Calculated properties

At the r²SCAN+D3(BJ) level, Bi3S3O2 in I4/mmm, no. 139 ((001) biaxial strain, ε = +1.6%) shows a min. optical phonon freq. at Γ (imag. as negative) of -36.00 cm^-1. At the DFT (r2SCAN) level, InAlP2 in R3m, no. 160 shows a min. optical phonon freq. at Γ (imag. as negative) of 49.19 cm^-1. According to rev-vdW-DF2, 1T-TaSe2 (under uniaxial strain of +1% in the [1-100] direction) has a min. optical phonon freq. at Γ (imag. as negative) of 147.8 cm^-1. According to DFT (r2SCAN), KHg2InSe4 in I222, no. 23 (applied [100]–[010] shear of +3%) has a min. optical phonon freq. at Γ (imag. as negative) of 35.42 cm^-1, an average electronic part of the relative permittivity of 5.799 and a static refractive index n(0) averaged over directions of 2.408. At the DFT (PBEsol) level, WNi2Al in P6_3/mmc, no. 194 shows a min. optical phonon freq. at Γ (imag. as negative) of 120.3 cm^-1, an e-ph resistivity at 300 K (I ∥ ab) of 100.5 micro-ohm cm, a c-axis electron-phonon resistivity at 300 K of 62.52 micro-ohm cm, an e-ph coupling constant of 0.410 and a mean free path of electrons at 300 K of 2.167 nm. According to HSE03, orthorhombic PdSi has a min. optical phonon freq. at Γ (imag. as negative) of 91.28 cm^-1. According to DFT (PBEsol), MnAu5Cu6 in Immm, no. 71 has a min. optical phonon freq. at Γ (imag. as negative) of 70.29 cm^-1. At the r²SCAN+D3(BJ)-ATM level, AlNbO4 in F-43m, no. 216 shows a min. optical phonon freq. at Γ (imag. as negative) of 29.32 cm^-1, an average electronic part of the relative permittivity of 2.224, a static refractive index n(0) averaged over directions of 1.491 and a birefringence n∥ − n⊥ relative to the optic axis of 0.000. At the hybrid DFT (HSE06) level, CdPbSSe in P-6m2, no. 187 shows a min. optical phonon freq. at Γ (imag. as negative) of 26.07 cm^-1. At the rVV10 level, Sc3BiSe4Te2 in Cm, no. 8 shows a min. optical phonon freq. at Γ (imag. as negative) of 44.59 cm^-1. According to DFT (r2SCAN), MgTlAs in P4/nmm, no. 129 has a min. optical phonon freq. at Γ (imag. as negative) of 44.00 cm^-1. According to hybrid DFT (HSE06), Mg2Cd3S3Se2 in R3m, no. 160 ((0001) biaxial strain, ε = +1.5%) has a min. optical phonon freq. at Γ (imag. as negative) of 29.88 cm^-1. According to PBEsol+U, Cu2TlAlS4 in I-42m has a min. optical phonon freq. at Γ (imag. as negative) of 59.37 cm^-1. According to MACE-MPA-0 (machine-learned potential), Cd2Zn3Te5 in I-4m2, no. 119 (constrained to the Mg2Zn3Te5 lattice) has a min. optical phonon freq. at Γ (imag. as negative) of 29.40 cm^-1. At the PET-OMat-S (machine-learned potential) level, Ag5Cu3 in P4/mmm, no. 123 (+1.5% axial strain along [110] at fixed cross-section) shows a min. optical phonon freq. at Γ (imag. as negative) of 43.15 cm^-1. According to DFT (r2SCAN), Ti6Nb2VZn3 in Cmmm (+2.4% biaxial strain in the (001) plane) has a min. optical phonon freq. at Γ (imag. as negative) of 42.92 cm^-1. At the N12 level, pyrite-type SnO2 in Pa-3 shows a min. optical phonon freq. at Γ (imag. as negative) of 93.65 cm^-1. At the DFT (r2SCAN) level, BaSrHf2O6 in R3, no. 146 (applied [0001]–[11-20] shear of +1.5%) shows a min. optical phonon freq. at Γ (imag. as negative) of 103.2 cm^-1, an average electronic part of the relative permittivity of 3.733 and a static refractive index n(0) averaged over directions of 1.932. According to MACE-MPA-0 (machine-learned potential), NiPdAu2In8 in I4/mmm, no. 139 has a min. optical phonon freq. at Γ (imag. as negative) of 57.10 cm^-1. According to DFT (r2SCAN), TiAgAl in P6_3/mmc, no. 194 (constrained to the TiPdAl lattice) has a min. optical phonon freq. at Γ (imag. as negative) of 85.94 cm^-1. At the PET-OMat-S (machine-learned potential) level, Pd2In3 in P-3m1, no. 164 shows a min. optical phonon freq. at Γ (imag. as negative) of 75.83 cm^-1. At the DFT (PBEsol) level, Hf2Pb2CGe3 in Pmm2, no. 25 shows a min. optical phonon freq. at Γ (imag. as negative) of -90.65 cm^-1. According to DFT (PBEsol), HfIrCu in Cmcm (+1.6% biaxial strain in the (010) plane, other dimensions held) has a min. optical phonon freq. at Γ (imag. as negative) of 83.21 cm^-1. At the GFN1-xTB (tight binding) level, In4AlN5 in R3m, no. 160 shows a min. optical phonon freq. at Γ (imag. as negative) of 43.10 cm^-1. At the DFT (PBEsol) level, Ti3Ru in Immm, no. 71 (+2% equibiaxial strain in (001), other strain components zero) shows a min. optical phonon freq. at Γ (imag. as negative) of 164.0 cm^-1. According to SevenNet-l3i5 (machine-learned potential), Na2Au2SnPbO4 in C2, no. 5 (constrained to the Ag2Au2SnPbO4 lattice) has a min. optical phonon freq. at Γ (imag. as negative) of -41.58 cm^-1. According to DFT (r2SCAN), Pd6Au5Ag in P2/m, no. 10 has a min. optical phonon freq. at Γ (imag. as negative) of 62.11 cm^-1. According to HSE06+D3, SeO2 in Pmc2_1, no. 26 (+3% axial strain along [010] at fixed cross-section) has a min. optical phonon freq. at Γ (imag. as negative) of 33.18 cm^-1. According to DFT (PBEsol), In2AlP2Sb in P-3m1, no. 164 has a min. optical phonon freq. at Γ (imag. as negative) of 67.20 cm^-1. According to DFT (r2SCAN), ZrNi3Si2 in P6/mmm, no. 191 (remark: doubtful) has a min. optical phonon freq. at Γ (imag. as negative) of 105.8 cm^-1. According to DFT (PBEsol), RhPt3Pd3 in R-3, no. 148 has a min. optical phonon freq. at Γ (imag. as negative) of 101.1 cm^-1. According to PBEsol+D3(BJ), MgCdSTe in P3m1 (-0.5% uniaxial strain along [0001]) has a min. optical phonon freq. at Γ (imag. as negative) of 36.55 cm^-1.